DFT results

BiMgFe2O6 (R3, rhombohedral) was studied in r²SCAN+U, where its hull distance equals 85 meV atom⁻¹, its total density of states (TDOS) at EF equals 0.07 per eV per atom, its bare Sommerfeld coefficient equals 1.6 mJ/(mol K²), its calculated density equals 6.47 g/cm^3 and its DFT+SOC formation energy equals -1.704 eV/atom.
Zr3RuAl3Si2 (P-62m, hexagonal) was studied in r²SCAN, where its hull distance equals 66 meV atom⁻¹, its energy of cohesion equals 5.60 eV/atom, its total density of states (TDOS) at EF equals 0.52 per eV per atom, its bare Sommerfeld coefficient equals 11.07 mJ/(mol K²) and its calculated density equals 5.58 g/cm^3.
V2Au (C2/m, monoclinic) was studied in r²SCAN, where its hull distance equals 71 meV atom⁻¹, its energy of cohesion equals 4.31 eV/atom, its total density of states (TDOS) at EF equals 0.83 per eV per atom, its bare Sommerfeld coefficient equals 5.88 mJ/(mol K²), its calculated density equals 11.14 g/cm^3 and its DFT+SOC formation energy equals -0.084 eV/atom.
Fe3PdAs8 (P2/m, monoclinic) was studied in r²SCAN, where its hull distance equals 8 meV atom⁻¹, its energy of cohesion equals 3.60 eV/atom, its total density of states (TDOS) at EF equals 0.22 per eV per atom, its bare Sommerfeld coefficient equals 6.2 mJ/(mol K²) and its calculated density equals 7.50 g/cm^3.
Within r²SCAN, Mg3CuAu4 (P4/mmm) is found to have a hull distance of 13 meV atom⁻¹, an energy of cohesion of 3.31 eV/atom, a total density of states (TDOS) at EF of 0.27 per eV per atom, a bare Sommerfeld coefficient of 5.04 mJ/(mol K²), a calculated density of 11.5 g/cm^3 and a DFT+SOC formation energy of -0.481 eV/atom.
ScRu2In (P4/mmm, tetragonal) was studied in r²SCAN, where its hull distance equals 30 meV atom⁻¹, its energy of cohesion equals 5.11 eV/atom, its total density of states (TDOS) at EF equals 0.84 per eV per atom, its bare Sommerfeld coefficient equals 7.88 mJ/(mol K²) and its calculated density equals 9.20 g/cm^3.
TaMoIr2 (P4/mmm, tetragonal) was studied in r²SCAN, where its hull distance equals 44 meV atom⁻¹, its energy of cohesion equals 7.46 eV/atom, its total density of states (TDOS) at EF equals 0.72 per eV per atom, its bare Sommerfeld coefficient equals 6.76 mJ/(mol K²), its calculated density equals 17.98 g/cm^3 and its DFT+SOC formation energy equals -0.506 eV/atom.
Within r²SCAN, NdPd2Si2 (I4/mmm, tetragonal) is found to have a hull distance of 0.0 meV atom⁻¹, a total density of states (TDOS) at EF of 0.42 per eV per atom, a bare Sommerfeld coefficient of 5.00 mJ/(mol K²) and a calculated density of 7.76 g/cm^3.
Within r²SCAN, CaAuGa2 (Cmcm, orthorhombic) is found to have a hull distance of 8 meV atom⁻¹, an energy of cohesion of 3.43 eV/atom, a total density of states (TDOS) at EF of 0.27 per eV per atom, a bare Sommerfeld coefficient of 2.56 mJ/(mol K²), a calculated density of 8.00 g/cm^3 and a DFT+SOC formation energy of -0.650 eV/atom.
Y6AsTe2Se3 (C2/m, monoclinic) was studied in r²SCAN+rVV10, where its hull distance equals 37 meV atom⁻¹, its energy of cohesion equals 5.38 eV/atom, its total density of states (TDOS) at EF equals 0.38 per eV per atom, its bare Sommerfeld coefficient equals 10.8 mJ/(mol K²), its calculated density equals 5.95 g/cm^3 and its DFT+SOC formation energy equals -1.862 eV/atom.
Within r²SCAN, Ta8N (P4_2/mnm, tetragonal) is found to have a hull distance of 7 meV atom⁻¹, an energy of cohesion of 7.95 eV/atom, a total density of states (TDOS) at EF of 0.71 per eV per atom, a bare Sommerfeld coefficient of 15.03 mJ/(mol K²), a calculated density of 16.22 g/cm^3 and a DFT+SOC formation energy of -0.348 eV/atom.
Within r²SCAN, NiPd2Pt (P4/mmm, tetragonal) is found to have a hull distance of 55 meV atom⁻¹, an energy of cohesion of 4.65 eV/atom, a total density of states (TDOS) at EF of 1.32 per eV per atom, a bare Sommerfeld coefficient of 12.40 mJ/(mol K²), a calculated density of 13.76 g/cm^3 and a DFT+SOC formation energy of -0.018 eV/atom.